First-principles data

Task: estimate the PBEsol result for NbWSiP in Imm2.
Answer: lowest optical phonon at the zone centre (negative if imaginary) 165.8 cm⁻¹

Q: What does r2SCAN+rVV10 give for Th3Bi4 in I-43d?
A: The elastic constant (C11) is 140 GPa, the elastic constant (C12) is 45.3 GPa and the elastic constant (C44) is 37.6 GPa.

Task: estimate the r2SCAN + spin-orbit coupling result for electrons in HgZnTe2 in I-42d (remark: The undoped crystal's own electrons and holes change the coefficient by 10 μV/K or more up to 10¹⁸ per cm³ at 900 K, and the second set's often at heavier doping and lower temperature too. Those values hang on the gap, and on giving electrons and holes the same relaxation time. r2SCAN usually makes a gap too narrow. HSE06 gives these bands a gap of 0.79 eV).
Answer: highest power factor over relaxation time (300 K) 0.74 ×10¹⁰ W/(m K² s), highest power factor over relaxation time (600 K) 2.1 ×10¹⁰ W/(m K² s) and highest power factor over relaxation time (900 K) 5.1 ×10¹⁰ W/(m K² s)

Q: What does r2SCAN give for Sr2DyRuO6 in P21/c?
A: The nearest neighbours (Ru–O) is 1.96 Å, the nearest neighbours (Dy–O) is 2.22 Å and the nearest neighbours (Sr–O) is 2.53 Å.

Task: estimate the r2SCAN result for La₃AlSn in C2/m.
Answer: mean Bader basin volume (La) 30.4 Å³, mean Bader basin volume (Al) 31.1 Å³ and mean Bader basin volume (Sn) 43.0 Å³

Task: estimate the HSE06 + spin-orbit coupling result for electrons in LiScGeO4 in Pnma.
Answer: Seebeck coefficient at 600 K (doping 1e+18 per cm³) -511 μV/K, Seebeck coefficient at 600 K (doping 1e+19 per cm³) -316 μV/K, Seebeck coefficient at 600 K (doping 1e+20 per cm³) -139 μV/K and Seebeck coefficient at 600 K (doping 1e+21 per cm³) -38 μV/K

Task: estimate the r2SCAN result for Y₂PdAu in P2₁/m.
Answer: colour CIELAB (L*) 76, colour CIELAB (a*) 1, colour CIELAB (b*) 7 and colour CIELAB (C*) 7

Task: estimate the PBEsol result for Ca₂Pt₇GaP₃ in I-4m2.
Answer: density of states within about 0.4 eV of the Fermi level 0.346 states/eV per atom